First-principles data

With Boltzmann equation in r2SCAN, we obtain for tetragonal AgCuZnSnTe4 in I-4, no. 82 a wave-like tunneling fraction of the lattice thermal conductivity at 300 K from the Boltzmann transport equation with r2SCAN of 2.26 % and an average frequency-normalised phonon broadening at 300 K at the r2SCAN level of 2.1 %.